Simulation summary

| crystal | symmetry | method | result |
|---|---|---|---|
| (UO2)2(C2O4)(OH)2·2H2O | P-1 | r2SCAN+rVV10 | nearest-neighbour H–O distance 0.98 angstrom; nearest-neighbour C–O distance 1.24 angstrom; nearest-neighbour U–O distance 1.78 angstrom |
| O4PaTh | R-3m | r²SCAN | nearest-neighbour Pa–O distance 2.37 angstrom; nearest-neighbour Th–O distance 2.41 angstrom |
| GeSc2Te | P63/mmc | r²SCAN | nearest-neighbour Sc–Ge distance 2.73 angstrom; nearest-neighbour Sc–Te distance 3.00 angstrom |
| SrLaAgS3 | C2/m | r2SCAN+rVV10 | nearest-neighbour Ag–S distance 2.55 angstrom; nearest-neighbour La–S distance 2.84 angstrom; nearest-neighbour Sr–S distance 3.03 angstrom |
| Cu9Ga2La3 | Immm | r²SCAN | shortest Cu–Cu bond length 2.48 angstrom; nearest-neighbour Cu–Ga distance 2.55 angstrom; nearest-neighbour La–Cu distance 3.00 angstrom |
| BaBiLi3Sb2Sr2 | Amm2 | r2SCAN+rVV10 | nearest-neighbour Li–Sb distance 3.00 angstrom; nearest-neighbour Li–Bi distance 3.01 angstrom; nearest-neighbour Sr–Sb distance 3.36 angstrom; nearest-neighbour Ba–Sb distance 3.46 angstrom |
| TaTi3Zn2 | Pmmm | r²SCAN | nearest-neighbour Ti–Zn distance 2.74 angstrom; nearest-neighbour Ti–Ta distance 2.81 angstrom |
| Cl6CsNiSb | P312 | r2SCAN+U+rVV10 | nearest-neighbour Ni–Cl distance 2.43 angstrom; nearest-neighbour Sb–Cl distance 2.66 angstrom; nearest-neighbour Cs–Cl distance 3.42 angstrom |
| FeNaO8Ti3 | Cm | r2SCAN+U | nearest-neighbour Ti–O distance 1.79 angstrom; nearest-neighbour Fe–O distance 1.90 angstrom; nearest-neighbour Na–O distance 2.43 angstrom |
| Ag2Br3Na | I4/mmm | r2SCAN+rVV10 | nearest-neighbour Ag–Br distance 2.86 angstrom; nearest-neighbour Na–Br distance 2.89 angstrom |
| CoGa2La6 | P-62m | r²SCAN | nearest-neighbour La–Co distance 2.81 angstrom; nearest-neighbour La–Ga distance 3.27 angstrom |
| C20H11F2NO2 | P-1 | r2SCAN+rVV10 | nearest-neighbour C–H distance 1.08 angstrom; nearest-neighbour C–O distance 1.20 angstrom; nearest-neighbour C–F distance 1.34 angstrom; nearest-neighbour C–N distance 1.34 angstrom; shortest C–C bond length 1.37 angstrom |
| Ni13Pt3 | Amm2 | r²SCAN | shortest Ni–Ni bond length 2.45 angstrom; nearest-neighbour Ni–Pt distance 2.49 angstrom |
| Rb4PbU3S12 | Im-3m | r2SCAN+rVV10 | nearest-neighbour U–S distance 2.43 angstrom; nearest-neighbour Pb–S distance 2.78 angstrom; nearest-neighbour Rb–S distance 3.68 angstrom |
| Mg8AgSn2 | C2/m | r²SCAN | nearest-neighbour Mg–Ag distance 2.77 angstrom; nearest-neighbour Mg–Sn distance 2.95 angstrom |
| Tl3IBr4 | Pmmn | r2SCAN+rVV10 | nearest-neighbour I–Br distance 2.72 angstrom; nearest-neighbour Tl–Br distance 3.02 angstrom |